Simulation summary

compound, symmetry, system, method, remark, result
SrNiSi2, -, "(11-20) film, about 10 Å thick (on the ordered crystal's own axes)", HSE, -, work function 3.44 eV
IrNd2K2O7, R-3c, -, HSE, 4f levels left out, calculated least direct gap 2.07 eV
C12H18BaN8O10, C2, n-type conduction, r2SCAN + SOC, "The electrons are so heavy that they may hop rather than move in bands, which the calculation assumes", Seebeck coefficient at 900 K (doping 1e+18 per cm³) -777 μV/K; Seebeck coefficient at 900 K (doping 1e+19 per cm³) -578 μV/K; Seebeck coefficient at 900 K (doping 1e+20 per cm³) -379 μV/K; Seebeck coefficient at 900 K (doping 1e+21 per cm³) -173 μV/K
Ba2Nd2Cu2Ti2O11, P4/mmm, -, r2SCAN+U, -, quadrupole coupling size (Cu) 58.2 MHz; highest NQR line (Cu) 29.1 MHz; field gradient Vzz (Ti) -4.19 ×10²¹ V/m²; field gradient's asymmetry (Ti) 0.00; quadrupole coupling size (Ti) 25.0 MHz; highest NQR line (Ti) 5.37 MHz
Y2MgRh5Ge2, P4/mbm, -, r²SCAN, -, mean Bader charge (Y) 1.74 e; mean Bader charge (Mg) 1.56 e; mean Bader charge (Rh) -1.04 e; mean Bader charge (Ge) 0.08 e
GaZn2La3, P4/mmm, "Ag replacing Zn, substituted fraction x = 1/8", MACE-MPA-0 (machine-learned potential), -, substitution energy 0.10 eV
Cu6YGe2, P4/mmm, -, r²SCAN, "metallic, and in good metals electrons carry most of the heat", bulk over shear modulus 2.50; longitudinal sound speed 4.91 km/s; transverse sound speed 2.51 km/s; mean sound speed 2.81 km/s; Debye temperature 343 K; minimum lattice thermal conductivity 0.93 W/(m K)
Np2O2Cl4F, Cmmm, -, r²SCAN, -, energy of formation -2.65 eV per atom